DFT results

Crystal, Space group, Method, Result
Cs7Cu6F19, P21/c, r2SCAN+U, highest spin moment in any atom-centred sphere 0.78 μ_B; ΔE (lowest non-altermagnetic order minus lowest altermagnetic order) -0.8 meV per magnetic atom
MnFePt₂Ni₈, "C2/m, monoclinic", DFT-LDA, calculated VBM–CBM gap 0.00 eV
ordered Cd₀.₂₅Zn₀.₇₅S₀.₇₅Se₀.₂₅, "R3m, rhombohedral", Stillinger-Weber (force field), lowest ω_opt(Γ) (< 0 if imaginary) 59.40 cm⁻¹
K3AcNb2O8, P-3m1, HSE06 hybrid DFT, calculated VBM–CBM gap 5.63 eV
Na solute in Ag at 500 K, -, r2SCAN meta-GGA, free energy of grain boundary segregation -0.287 eV; minimum segregation energy -0.373 eV; misfit volume ΔV 3.806 Å3
Nb₅Ge₃(110)/YB₄(100) interface, -, r2SCAN+rVV10, work per unit area to separate the interface into two free surfaces 2.98 J/m²; shortest interatomic distance across the interface 2.19 Å; work function difference (Nb₅Ge₃ minus YB₄) 0.05 eV
KCdSn, "Imm2, orthorhombic", HSE06 hybrid DFT, calculated VBM–CBM gap 0.00 eV
C14H18Br2N2, P1, r2SCAN+rVV10, average Bader volume per C atom 9.9 Å3; average Bader volume per H atom 6.0 Å3; average Bader volume per N atom 10.7 Å3; average Bader volume per Br atom 43.0 Å3